{"compound": "La5Ag2Sb", "space_group": "I4/mcm", "method": "r²SCAN", "energy above the convex hull [meV atom⁻¹]": 41, "cohesive energy [eV atom⁻¹]": 3.99, "N(EF) [per eV per atom]": 1.00, "unrenormalised electronic heat capacity coefficient [mJ/(mol K²)]": 18.80, "D_calc [g/cm3]": 6.89, "formation energy with SOC [eV atom⁻¹]": -0.502}
{"compound": "Pd", "method": "PBEsol+DMFT", "electronic specific heat coefficient [mJ/(mol K²)]": 6.850, "measured": "Sommerfeld coefficient = 9.57 mJ/(mol K²) (calorimetric, 99.999% pure, fit below 5 K)"}
{"compound": "Ca₂GeIn", "space_group": "#11", "method": "r²SCAN", "energy above the convex hull [meV atom⁻¹]": 30, "cohesive energy [eV atom⁻¹]": 3.26, "N(EF) [per eV per atom]": 0.38, "unrenormalised electronic heat capacity coefficient [mJ/(mol K²)]": 3.56, "D_calc [g/cm3]": 3.98}
{"compound": "BaMg₁₁", "space_group": "#141", "method": "r²SCAN", "energy above the convex hull [meV atom⁻¹]": 0.0, "cohesive energy [eV atom⁻¹]": 1.79, "N(EF) [per eV per atom]": 0.31, "unrenormalised electronic heat capacity coefficient [mJ/(mol K²)]": 8.6, "D_calc [g/cm3]": 2.15}
{"compound": "Fe2Ni", "space_group": "Cmcm", "method": "r²SCAN, quasi-harmonic to first order, at constant pressure, with the electrons' part, if any", "Cp(300 K) from r2SCAN [J/(mol K)]": 70.8}
{"compound": "IrRh₁₄Zn", "space_group": "#38", "method": "r²SCAN", "energy above the convex hull [meV atom⁻¹]": 36, "cohesive energy [eV atom⁻¹]": 5.32, "N(EF) [per eV per atom]": 1.22, "unrenormalised electronic heat capacity coefficient [mJ/(mol K²)]": 46.1, "D_calc [g/cm3]": 12.82, "formation energy with SOC [eV atom⁻¹]": -0.027}
{"compound": "O₃PaTl", "space_group": "#221", "method": "r²SCAN, harmonic", "ratio of the frequencies just above and just below the lowest phonon gap in r2SCAN (1 for a gapless spectrum)": 1.56, "r2SCAN-calculated energy of zero-point motion [meV atom⁻¹]": 40.1, "harmonic vibrational entropy at 298 K from r2SCAN [J/(mol K)]": 167.0, "r2SCAN octahedral tilt mode frequency (negative if imaginary) [1/cm]": 76}
{"compound": "Ag₂PSe₅", "space_group": "#1", "method": "r²SCAN+rVV10", "energy above the convex hull [meV atom⁻¹]": 114, "cohesive energy [eV atom⁻¹]": 2.93, "N(EF) [per eV per atom]": 0.32, "unrenormalised electronic heat capacity coefficient [mJ/(mol K²)]": 6.00, "D_calc [g/cm3]": 5.43}
{"compound": "CuGa₃La₂Ni₄", "space_group": "#115", "method": "r²SCAN", "energy above the convex hull [meV atom⁻¹]": 40, "cohesive energy [eV atom⁻¹]": 4.34, "N(EF) [per eV per atom]": 0.68, "unrenormalised electronic heat capacity coefficient [mJ/(mol K²)]": 16.0, "D_calc [g/cm3]": 7.64}
{"compound": "Fe₂Pd₂Pt", "space_group": "#71", "method": "r²SCAN", "energy above the convex hull [meV atom⁻¹]": 13, "cohesive energy [eV atom⁻¹]": 4.86, "N(EF) [per eV per atom]": 0.62, "unrenormalised electronic heat capacity coefficient [mJ/(mol K²)]": 7.35, "D_calc [g/cm3]": 12.25, "formation energy with SOC [eV atom⁻¹]": -0.213}
{"compound": "Ir₂PdY₃", "space_group": "#65", "method": "r²SCAN", "energy above the convex hull [meV atom⁻¹]": 7, "cohesive energy [eV atom⁻¹]": 6.01, "N(EF) [per eV per atom]": 0.38, "unrenormalised electronic heat capacity coefficient [mJ/(mol K²)]": 5.34, "D_calc [g/cm3]": 10.3, "formation energy with SOC [eV atom⁻¹]": -0.875}
{"compound": "Cu₂Ni₇", "space_group": "#162", "system": "at 8 GPa", "method": "PBEsol+DMFT", "electronic specific heat coefficient [mJ/(mol K²)]": 114.12}
{"compound": "SnSi3", "space_group": "P-3m1", "method": "GGA-PBEsol", "standard entropy at 298.15 K [J/(mol K)]": 103.92}
{"compound": "rock-salt BaTe", "space_group": "Fm-3m", "method": "r²SCAN", "isotropically averaged linear thermal expansion coefficient (TEC) at 300 K [ppm/°C]": 14.39, "macroscopic Grüneisen parameter at 300 K": 1.430, "isobaric heat capacity at 300 K [J/(mol K)]": 50.14, "standard entropy at 298.15 K [J/(mol K)]": 100.28, "measured": "standard entropy = 99.6 J/(mol K) (298 K)"}
{"compound": "Ba₃Bi₂Sb₂Zn₂", "space_group": "#12", "method": "r²SCAN+rVV10", "energy above the convex hull [meV atom⁻¹]": 29, "cohesive energy [eV atom⁻¹]": 3.16, "N(EF) [per eV per atom]": 0.16, "unrenormalised electronic heat capacity coefficient [mJ/(mol K²)]": 3.51, "D_calc [g/cm3]": 6.54, "formation energy with SOC [eV atom⁻¹]": -0.849}
{"compound": "Cu₂O₄Sc", "space_group": "#15", "method": "r²SCAN, quasi-harmonic to first order, at constant pressure, with the electrons' part, if any", "Cp(300 K) from r2SCAN [J/(mol K)]": 134.4}
{"compound": "Cu₆MgSi₂", "space_group": "#123", "method": "r²SCAN", "energy above the convex hull [meV atom⁻¹]": 107, "cohesive energy [eV atom⁻¹]": 3.85, "N(EF) [per eV per atom]": 0.29, "unrenormalised electronic heat capacity coefficient [mJ/(mol K²)]": 6.03, "D_calc [g/cm3]": 6.34}
{"compound": "GeRu₂Si", "space_group": "#225", "method": "PBEsol+DMFT", "electronic specific heat coefficient [mJ/(mol K²)]": 1.384}
{"compound": "Al₂SiSnSr", "space_group": "#156", "method": "r²SCAN", "energy above the convex hull [meV atom⁻¹]": 54, "cohesive energy [eV atom⁻¹]": 3.69, "N(EF) [per eV per atom]": 0.16, "unrenormalised electronic heat capacity coefficient [mJ/(mol K²)]": 1.85, "D_calc [g/cm3]": 3.79, "formation energy with SOC [eV atom⁻¹]": -0.307}
{"compound": "AgHfSc", "space_group": "#12", "method": "r²SCAN", "energy above the convex hull [meV atom⁻¹]": 74, "cohesive energy [eV atom⁻¹]": 4.52, "N(EF) [per eV per atom]": 0.72, "unrenormalised electronic heat capacity coefficient [mJ/(mol K²)]": 5.07, "D_calc [g/cm3]": 8.82, "formation energy with SOC [eV atom⁻¹]": -0.104}
{"compound": "Ir₂MnNb", "space_group": "#123", "method": "r²SCAN", "energy above the convex hull [meV atom⁻¹]": 15, "cohesive energy [eV atom⁻¹]": 6.51, "N(EF) [per eV per atom]": 0.69, "unrenormalised electronic heat capacity coefficient [mJ/(mol K²)]": 6.48, "D_calc [g/cm3]": 14.93, "formation energy with SOC [eV atom⁻¹]": -0.527}
{"compound": "Pt₃In₂ with 4 of 12 Pt atoms replaced by Au and 2 of 8 In atoms by Zn", "method": "r²SCAN", "relative volume of formation [%]": -0.0632, "energy of formation ΔEf [eV/atom]": -0.449, "energy above the convex hull of competing phases [eV/atom]": 0.033}
{"compound": "Ga₂O₇Si₂", "space_group": "#15", "method": "r²SCAN, harmonic", "ratio of the frequencies just above and just below the lowest phonon gap in r2SCAN (1 for a gapless spectrum)": 1.06, "r2SCAN-calculated energy of zero-point motion [meV atom⁻¹]": 90.7, "harmonic vibrational entropy at 298 K from r2SCAN [J/(mol K)]": 163}
{"compound": "GeHfS₄", "space_group": "#36", "method": "r²SCAN+rVV10", "vibrational contribution to the entropy at 50 K [J/(mol K)]": 15.6, "vibrational contribution to the entropy at 100 K [J/(mol K)]": 49.8, "vibrational contribution to the entropy at 200 K [J/(mol K)]": 117.0, "vibrational contribution to the entropy at 298 K [J/(mol K)]": 168.0, "vibrational contribution to the entropy at 600 K [J/(mol K)]": 265.8, "vibrational contribution to the entropy at 1000 K [J/(mol K)]": 340.8}